Ba$_2$TeH$_2$ [No. 139]
functional: DFT-HSE06
conventional cell volume: 268.4 Å³
number of atoms in the cell: 10
volume per atom: 26.84 Å³